Calculations on SnGe₃Pb₆ (I4̄m2) with MACE-MPA-0 (machine-learned potential) yield a bulk modulus of 31 GPa.

With r2SCAN+rVV10, we obtain for CaMo₆Te₆ (P6̄) a bulk modulus of 47 GPa.

Calculations on Rb₂ScCl₅ (P4/mmm) with PET-OMat-S (machine-learned potential) yield a bulk modulus of 11 GPa.

Calculations on CaPd₂Al₉ (I4₁/amd) with r2SCAN meta-GGA yield a bulk modulus of 96 GPa.